Computed values

r²SCAN predicts that a dilute Mn impurity in WC-type ZrTe (remark: it replaces Zr; with a chemical potential of -0.74 eV for the replaced atom) has a heat of solution from its element of 1.29 eV. r²SCAN gives a dilute Si impurity in L12 Cu3Al (Pm-3m, no. 221) (remark: it replaces Al; with a chemical potential of -0.61 eV for the replaced atom) a heat of solution from its element of -0.01 eV.